Calculations on BaU₄O₁₀ (barium uranium oxide) (I4/mmm) with r²SCAN+U yield an ε2 at 0.5 eV excluding the intraband (Drude) term of 4.3, an ε2 at 0.75 eV excluding the intraband (Drude) term of 1.8, an ε2 at 1 eV excluding the intraband (Drude) term of 2.3, an ε2 at 1.25 eV excluding the intraband (Drude) term of 1.6, an ε2 at 1.5 eV excluding the intraband (Drude) term of 1.4 and an ε2 at 2 eV excluding the intraband (Drude) term of 0.80.
Calculations on the Ir-Cu-Ga compound Ir₃CuGa₄ (I4/mmm) with r²SCAN yield a CIE 1976 lightness of 78, an a* value of 4, a CIE 1976 b* coordinate of 6 and a metric chroma C*ab of 7.
With HSE06, we obtain for C on Al's site next to Y on Al's site in alpha-Al2O3 (R-3c) (remark: C_Al–Y_Al(-5) can rearrange into a lower defect; C_Al–Y_Al(-5) has rearranged away from the named sites; the host may rearrange around C_Al–Y_Al(-5); C_Al–Y_Al(-5) may not be converged; shallow levels aren't counted) a most negative thermodynamically stable charge state of -5 e.
Calculations on Ca₂MoO₄F (C2/m) with r²SCAN+U yield a largest on-site spin moment (sphere-integrated) of 0.50 μ_B.
Calculations on LaAl₄ScO₉ (lanthanum aluminum scandium oxide) (Cm) with BEEF-vdW (remark: doubtful: it includes the strain energy of another functional's geometry) yield a formation energy from the elements of -3.06 eV per atom.
With r²SCAN, we obtain for Li2Rh3B2 (Pbam) a mean ε2 over 800–2500 nm (interband only, no Drude term) of 24.
Calculations on the (105) surface of scheelite-type HfGeO₄ with r²SCAN+rVV10 yield a γ_surf of 1.80 J/m^2.
Calculations on ZnBeS₂ (zinc beryllium sulfide) (R3m) with r²SCAN yield a stiffness matrix element C11 of 151 GPa, a stiffness matrix element C12 of 53.3 GPa, a stiffness matrix element C13 of 46.0 GPa, a stiffness matrix element C33 of 183 GPa, a stiffness matrix element C44 of 42.1 GPa and a stiffness matrix element C14 of -13.7 GPa.
With r²SCAN, we obtain for LaWBO₆ (P2₁) (remark: signs depend on the cell's orientation) a piezoelectric charge coefficient d34 of 0.2 pC/N and a piezoelectric charge coefficient d36 of 0.0 pC/N.
Calculations on the Y-Pt-Au compound Y₂PtAu (P4/mmm) (fixed Ca₂PtAu cell) with WC (remark: doubtful) yield a density of states N(E) averaged over approximately EF ± 0.2 eV of 0.729 states/eV per atom and a mean Fermi speed of 5.211 10⁵ m/s.
Calculations on Pm substituting for Pb (PmPb) in Pb₂(BO₃)Br (P321) with r²SCAN with HSE06 band edges yield a zero-phonon energy for hole capture at a centre of charge 0 of 3.59 eV, a relaxation energy for hole capture in charge state 0 of 1.47 eV, an average phonon energy for hole capture in charge state 0 of 27 meV, a HR factor S, lower limit (h⁺ capture, charge state 0) of 54.2, a classical barrier for nonradiative hole capture in charge state 0 of 0.77 eV and an Eem (radiative h⁺ capture, initial charge 0) of 2.12 eV.
Calculations on Mo₅B₂As (I4/mcm) with r²SCAN yield an average partial charge on molybdenum by Bader partitioning of 0.58 e, an average partial charge on boron by Bader partitioning of -0.93 e and an average partial charge on arsenic by Bader partitioning of -1.04 e.